Simulation summary

compound & space group & case & expt. & method & remark & average electron effective mass [m_0] \\
\hline
monoclinic MgTa$_2$O$_6$ & C2/m & - & - & HSE & doubtful & 1.44 \\
Cs2AuScH6 & Cm & - & - & GGA-PBEsol & - & 1.19 \\
trigonal KHgSbBr$_6$ & P312 & - & - & r²SCAN+rVV10 & - & 0.73 \\
rhombohedral Na$_2$CoGaO$_4$ & R$\bar{3}$m & - & - & r²SCAN+U & - & 2.30 \\
triclinic C$_{12}$H$_{11}$NO$_6$ & P$\bar{1}$ & - & - & r²SCAN+rVV10 & - & 10.00 \\
cubic Cs$_2$CdVBr$_6$ & Fm$\bar{3}$m & - & - & r²SCAN+U+rVV10 & - & 0.31 \\
Y2CI2 & P-3m1 & sheet, 3 layers & - & rVV10 & - & 0.34 \\
ZnSiO$_3$ ilmenite & - & uniaxial [0001] strain of +2.4% & - & SOGGA & - & 0.33 \\
orthorhombic K$_3$GaBi$_2$ & Ibam & - & - & r²SCAN+rVV10 & - & 0.10 \\
tetragonal K$_2$AgNbO$_4$ & I$\bar{4}$ & - & - & r²SCAN & - & 0.81 \\
monoclinic ordered RbIn$_{0.5}$Ga$_{0.5}$S$_2$ & P2/m & - & - & r²SCAN & - & 0.30 \\
rhombohedral RbBrO$_3$ & R3m & - & - & r²SCAN & - & 0.88 \\
CaIn2S4 & Cccm & - & - & GGA-PBEsol & doubtful & 0.27 \\
rhombohedral PbZn$_3$STe$_3$ & R3m & - & - & HISS & - & 0.53 \\
triclinic C$_6$H$_8$B$_2$O$_4$ & P$\bar{1}$ & - & - & N12-SX & - & 1.75 \\
hexagonal BaZn$_3$In$_2$O$_7$ & P6$_3$mc & - & - & r²SCAN & - & 0.23 \\
orthorhombic AgC$_4$N$_3$ & Ima2 & - & - & rev-vdW-DF2 & doubtful & 4.03 \\
orthorhombic NiIn$_2$S$_4$ & Imma & - & - & r²SCAN & - & 0.35 \\
β-tridymite SiO$_2$ & P6$_3$/mmc & +3.6% [1$\bar{1}$00]/[0001] shear strain & SiO2 (amorphous): electron mass = 0.5 m_e (film, tunnelling effective mass, thermally grown thin oxide, Fowler-Nordheim tunnelling) & r²SCAN & - & 0.60 \\
hexagonal Ba$_5$Ru$_2$O$_9$Br$_2$ & P6$_3$/mmc & - & - & r²SCAN & - & 3.80 \\
CaHoCuSe2S & Cmcm & - & - & r²SCAN & - & 0.62 \\
monoclinic HgNpGe$_2$O$_8$ & C2/m & - & - & r²SCAN & - & 12.00 \\
Be2Ge2P3Bi & C2 & - & - & r²SCAN & - & 0.30 \\
Rb2PtCl2F4 & I4/mmm & - & - & r²SCAN & - & 0.84 \\